Calculated properties

Ba$_{2}$P (#166)
functional: DFT (r2SCAN)
unit cell volume (hexagonal axes): 446.2 Å³
number of atoms in the cell: 9
volume per atom: 49.58 Å³

Na$_{2}$SnWO$_{6}$ (#148)
functional: DFT-PBEsol
unit cell volume (hexagonal axes): 353.3 Å³
number of atoms in the cell: 30
volume per atom: 11.78 Å³

RbLaIr$_{4}$Si$_{4}$ (#123)
functional: DFT (r2SCAN)
unit cell volume: 200.9 Å³
number of atoms in the cell: 10

HfZr$_{4}$ (#71)
functional: PET-MAD-S 1.6 (machine-learned potential)
unit cell volume: 230.6 Å³
number of formula units Z: 2
volume per atom: 23.06 Å³

SrAu$_{3}$Ga$_{2}$ (#191)
functional: DFT-PBEsol
unit cell volume (Z = 1): 121.0 Å³
volume per atom: 20.17 Å³

WBeB2 (Pnma)
functional: DFT (r2SCAN)
unit cell volume (16 atoms): 135.8 Å³

CdInAlS$_{4}$ (#74)
functional: r2SCAN+rVV10
unit cell volume (Z = 4): 593.6 Å³
volume per atom: 21.20 Å³

Pt$_{6}$GeGaSi (#174)
functional: optB88-vdW
unit cell volume (9 atoms): 140.7 Å³

NbMoB2 (Amm2)
functional: HSE03
unit cell volume (8 atoms): 85.55 Å³

K$_{2}$Rb$_{2}$SSe (#99)
functional: DFT (r2SCAN)
unit cell volume: 217.0 Å³
number of formula units Z: 1

SrPd$_{3}$Au$_{2}$ (#65)
functional: MACE-MPA-0 (machine-learned potential)
unit cell volume: 243.7 Å³
number of atoms in the cell: 12
volume per atom: 20.31 Å³

LuTaO$_{4}$ (#88)
functional: DFT (r2SCAN)
unit cell volume: 286.5 Å³
number of formula units Z: 4
volume per atom: 11.94 Å³

RbHgBr$_{3}$ (#12)
functional: SevenNet-0 (machine-learned potential)
unit cell volume: 821.7 Å³
number of formula units Z: 4

Cu2OsTaO6 (R-3)
functional: r2SCANh
unit cell volume (hexagonal axes, 30 atoms): 319.2 Å³

BiScO4 (P-1)
functional: r2SCAN+rVV10
unit cell volume: 226.4 Å³
number of atoms in the cell: 18
volume per atom: 12.58 Å³

La6Ni3Cu (P21/m)
functional: DFT (r2SCAN)
unit cell volume: 557.4 Å³
number of formula units Z: 2

RbZr$_{3}$Te$_{2}$ (#129)
functional: rev-vdW-DF2
unit cell volume: 419.2 Å³
number of atoms in the cell: 12
volume per atom: 34.93 Å³

LiNb6C5O2 (R-3m)
functional: DFT (r2SCAN)
unit cell volume (hexagonal axes): 460.3 Å³
number of formula units Z: 3

Pt (Fm-3m)
functional: r2SCAN+rVV10
unit cell volume: 60.48 Å³
number of atoms in the cell: 4
volume per atom: 15.12 Å³

MgNiN (#123)
functional: DFT (r2SCAN)
unit cell volume: 34.15 Å³
number of atoms in the cell: 3
volume per atom: 11.38 Å³

LiPd2Cd (Fm-3m)
functional: DFT (r2SCAN)
unit cell volume (Z = 4): 247.8 Å³

La2Mg2BeSi3 (Amm2)
functional: DFT (r2SCAN)
unit cell volume (Z = 2): 338.7 Å³

NaNb$_{9}$W$_{4}$Se$_{2}$ (#123)
functional: DFT (r2SCAN)
unit cell volume: 283.0 Å³
number of atoms in the cell: 16

Zr$_{5}$Si$_{2}$Bi (#140)
functional: DFT (r2SCAN)
unit cell volume: 661.4 Å³
number of atoms in the cell: 32

La$_{3}$GaBr$_{3}$ (#221)
functional: PET-OMat-S (machine-learned potential)
unit cell volume: 231.5 Å³
number of atoms in the cell: 7

Ba$_{2}$Zn (#140)
functional: DFT (LDA)
unit cell volume (12 atoms): 431.6 Å³

K3ScBr6 (C2/m)
functional: DFT-PBEsol
unit cell volume (Z = 2): 687.5 Å³
volume per atom: 34.38 Å³

BrCl (Pbam)
functional: r2SCAN+rVV10
unit cell volume: 228.5 Å³
number of formula units Z: 4
volume per atom: 28.56 Å³

HfTaVC$_{3}$ (#15)
functional: DFT-PBE
unit cell volume (24 atoms): 264.6 Å³

KLiTa$_{2}$O$_{6}$ (#146)
functional: DFT-PBE
unit cell volume (hexagonal axes): 387.0 Å³
number of formula units Z: 3
volume per atom: 12.90 Å³

TiSiO4 (I-4m2)
functional: DFT (r2SCAN)
unit cell volume (Z = 2): 120.1 Å³

cubic ReO3 (Pm-3m)
functional: SCAN
unit cell volume: 52.21 Å³
number of atoms in the cell: 4